Within DFT (r2SCAN), WRu3 (I4/mmm) is found to have a wavelength of the dip in reflectivity of 450 nm and a reflectance at the local minimum of the reflection spectrum of 64 %.
FeCoPt (Imm2, orthorhombic) was studied in DFT (r2SCAN), where its μ_Fe equals 3.18 μB, its μ_Co equals 2.03 μB and its μ_Pt equals 0.39 μB.
BaAgAuS2 (Cmme, orthorhombic) was studied in DFT (r2SCAN), where its mh* (∥ a) equals 0.23 m0, its hole mass along the b-axis equals 0.46 m0 and its hole effective mass along the c axis equals 1.4 m0.
Within r²SCAN + SOC, conduction electrons in ordered ZnTe0.25Se0.75 (P-43m, cubic) is found to have a Seebeck coefficient (1e+18 cm⁻³ doping, 900 K) of -386 μV/K, a Seebeck coefficient (1e+19 cm⁻³ doping, 900 K) of -200 μV/K and a Seebeck coefficient (1e+20 cm⁻³ doping, 900 K) of -72 μV/K.